Crystal  Symmetry  Theory  Result
Al3W4B4  P4_2/nmc  r2SCAN+rVV10  cell volume V 247.9 Å³; number of formula units Z 2
Hf4Pt5Sn6  I-4  PBE  cell volume V (30 atoms) 660.3 Å³
ZrSiO4  F-43m  LDA  cell volume V 547.7 Å³; number of formula units Z 4; volume per atom 22.82 Å³
SiC  P3m1  r2SCAN  cell volume V 104.0 Å³; number of formula units Z 5
ZnY6GeN8  P-42m  r2SCAN  cell volume V 263.4 Å³; number of formula units Z 1
SnGeI4  P2/c  HSE06+D3  cell volume V (12 atoms) 436.8 Å³; volume per atom 36.40 Å³
ZrHfGe2As2  P4mm  vdW-DF-cx  cell volume V 111.2 Å³; number of formula units Z 1
Sn3Pb2HgTe6  C2/m  r2SCAN  cell volume V (Z = 2) 780.0 Å³